DFT results

- amorphous Sb17Se83: r2SCAN+rVV10 phonon contribution to the entropy at 300 K 5.42 k_B per atom, ZPVE 22.9 meV per atom
- monoclinic Ti3Si2O (space group C2/m): PBEsol+DMFT electronic specific heat coefficient Cel/T 11.058 mJ/(mol K²)
- tetragonal Ti5GaSb2 (space group I4/mcm): r2SCAN meta-GGA vibrational entropy S_vib at T = 50 K 16.8 J/(mol K), vibrational entropy S_vib at T = 100 K 67.2 J/(mol K), vibrational entropy S_vib at T = 200 K 166.4 J/(mol K), vibrational entropy S_vib at T = 298 K 237.6 J/(mol K), vibrational entropy S_vib at T = 600 K 371.2 J/(mol K), vibrational entropy S_vib at T = 1000 K 472.0 J/(mol K)
- orthorhombic Y2Co2Ga (space group Immm): PBEsol+DMFT electronic specific heat coefficient Cel/T 13.800 mJ/(mol K²)
- Y4NiTe3 (space group Cmmm): r2SCAN+rVV10 energy above the hull (EAH) 69 meV per atom, cohesive energy per atom 4.97 eV atom⁻¹, electronic density of states at the Fermi level N(EF) 0.47 per eV per atom, band-structure Sommerfeld coefficient γ_band 8.88 mJ/(mol K²), density 5.98 g/cc, formation energy per atom including spin-orbit coupling -1.241 eV atom⁻¹
- rhombohedral Sr3La4O9 (space group R3): r2SCAN meta-GGA heat capacity Cv at 50 K 99 J/(mol K), heat capacity Cv at 100 K 203 J/(mol K), heat capacity Cv at 200 K 310 J/(mol K), heat capacity Cv at 298 K 352 J/(mol K), heat capacity Cv at 600 K 386 J/(mol K), heat capacity Cv at 1000 K 394 J/(mol K)
- rhombohedral AuNiTe2 (space group R-3m), on the lattice of AgNiTe2: PBEsol+DMFT electronic specific heat coefficient Cel/T 7.192 mJ/(mol K²)
- monoclinic Ta3W2B5 (space group C2/c): a learned potential, harmonic, at constant volume, on a structure that the potential relaxed and DFT didn't harmonic phonon heat capacity at 298 K calculated with a machine-learned potential 186 J/(mol K)